CuAl2-type Cr2B; r²SCAN; hyperbolic spectral bandwidth Δ(ħω): 0.00 eV; average interband ε₂ between 800 and 2500 nm: 39
Ba2Pd4AgSb3 (P-4m2, no. 115); r²SCAN; hyperbolic spectral bandwidth Δ(ħω): 0.00 eV; average interband ε₂ between 800 and 2500 nm: 22
SmPt2Ge2 (P4/nmm); r²SCAN; hyperbolic spectral bandwidth Δ(ħω): 0.00 eV; average interband ε₂ between 800 and 2500 nm: 32
epsilon-TaN (P-62m, no. 189); r²SCAN; hyperbolic spectral bandwidth Δ(ħω): 0.00 eV; average interband ε₂ between 800 and 2500 nm: 8.3
Ag3Au2In2 (C2/m); r²SCAN; hyperbolic spectral bandwidth Δ(ħω): 0.00 eV; average interband ε₂ between 800 and 2500 nm: 39
Rh8SbTe2 (Immm, no. 71); r²SCAN; hyperbolic spectral bandwidth Δ(ħω): 0.00 eV; average interband ε₂ between 800 and 2500 nm: 47
Ca3Pt4Zn4 (Immm, no. 71); r²SCAN; hyperbolic spectral bandwidth Δ(ħω): 0.00 eV; average interband ε₂ between 800 and 2500 nm: 32
La2Ni4CuGe3 (P-4m2); r²SCAN; hyperbolic spectral bandwidth Δ(ħω): 0.00 eV; average interband ε₂ between 800 and 2500 nm: 29
Tm2Cu2In (P4/mbm, no. 127); r²SCAN; hyperbolic spectral bandwidth Δ(ħω): 0.00 eV; average interband ε₂ between 800 and 2500 nm: 31
Mg2Pd3Zn3 (Pmmm, no. 47); r²SCAN; hyperbolic spectral bandwidth Δ(ħω): 0.00 eV; average interband ε₂ between 800 and 2500 nm: 27
Ba2Sr2Mg3 (R-3m); r²SCAN; hyperbolic spectral bandwidth Δ(ħω): 0.00 eV; average interband ε₂ between 800 and 2500 nm: 30
Au6Sn2Ge (C2/m, no. 12); r²SCAN; hyperbolic spectral bandwidth Δ(ħω): 0.00 eV; average interband ε₂ between 800 and 2500 nm: 61
Sc5Ni4Au (P4/mmm, no. 123); r²SCAN; hyperbolic spectral bandwidth Δ(ħω): 0.00 eV; average interband ε₂ between 800 and 2500 nm: 12
BaPd3Sn2 (P6/mmm, no. 191); r²SCAN; hyperbolic spectral bandwidth Δ(ħω): 0.00 eV; average interband ε₂ between 800 and 2500 nm: 17
Cu7Al3 (C2/m, no. 12); r²SCAN; hyperbolic spectral bandwidth Δ(ħω): 0.00 eV; average interband ε₂ between 800 and 2500 nm: 12
Mn3Fe2 (R-3m); r²SCAN; hyperbolic spectral bandwidth Δ(ħω): 0.00 eV; average interband ε₂ between 800 and 2500 nm: 41
Mg2CuZn (Cmcm, no. 63); r²SCAN; hyperbolic spectral bandwidth Δ(ħω): 0.00 eV; average interband ε₂ between 800 and 2500 nm: 72
Zr2Pt4Al3 (Cmce, no. 64); r²SCAN; hyperbolic spectral bandwidth Δ(ħω): 0.00 eV; average interband ε₂ between 800 and 2500 nm: 36
YZrRuIr (P4mm); r²SCAN; hyperbolic spectral bandwidth Δ(ħω): 0.00 eV; average interband ε₂ between 800 and 2500 nm: 48
Mg2ZnGa (P2_1/m, no. 11); r²SCAN; hyperbolic spectral bandwidth Δ(ħω): 0.41 eV; average interband ε₂ between 800 and 2500 nm: 23
Ti2Ta2Nb5 (P-1, no. 2); r²SCAN; hyperbolic spectral bandwidth Δ(ħω): 0.00 eV; average interband ε₂ between 800 and 2500 nm: 55
YIrGa4 (Cmcm); r²SCAN; hyperbolic spectral bandwidth Δ(ħω): 0.00 eV; average interband ε₂ between 800 and 2500 nm: 39
SrMgPdAg (R3m); r²SCAN; hyperbolic spectral bandwidth Δ(ħω): 0.00 eV; average interband ε₂ between 800 and 2500 nm: 32
In8Bi3 (C2/m, no. 12); r2SCAN+rVV10; hyperbolic spectral bandwidth Δ(ħω): 0.00 eV; average interband ε₂ between 800 and 2500 nm: 64
C16 CuAl2; r²SCAN; hyperbolic spectral bandwidth Δ(ħω): 0.00 eV; average interband ε₂ between 800 and 2500 nm: 30
Mg5Ag4Zn2 (P-1); r²SCAN; hyperbolic spectral bandwidth Δ(ħω): 0.00 eV; average interband ε₂ between 800 and 2500 nm: 23
Ca3Pt4Al7 (C2/m, no. 12); r²SCAN; hyperbolic spectral bandwidth Δ(ħω): 0.00 eV; average interband ε₂ between 800 and 2500 nm: 47
LaMg6In6 (Immm, no. 71); r²SCAN; hyperbolic spectral bandwidth Δ(ħω): 0.00 eV; average interband ε₂ between 800 and 2500 nm: 61
SrAu2In2 (P4/nmm, no. 129); r²SCAN; hyperbolic spectral bandwidth Δ(ħω): 0.00 eV; average interband ε₂ between 800 and 2500 nm: 36
ZrWMo14 (Cmmm, no. 65); r²SCAN; hyperbolic spectral bandwidth Δ(ħω): 0.00 eV; average interband ε₂ between 800 and 2500 nm: 31
NbVWMo2 (P2_1/m, no. 11); r²SCAN; hyperbolic spectral bandwidth Δ(ħω): 0.00 eV; average interband ε₂ between 800 and 2500 nm: 41
LaMg8Al4 (I4/mmm, no. 139); r²SCAN; hyperbolic spectral bandwidth Δ(ħω): 0.00 eV; average interband ε₂ between 800 and 2500 nm: 60